Computed values

r²SCAN+rVV10 predicts that C9H14Cl3HgN (Ama2) has a Bader volume averaged over N sites of 7.5 Å3, a Bader volume averaged over H sites of 6.4 Å3, a Bader volume averaged over Hg sites of 23.1 Å3, a Bader volume averaged over C sites of 10.7 Å3 and a Bader volume averaged over Cl sites of 32.4 Å3.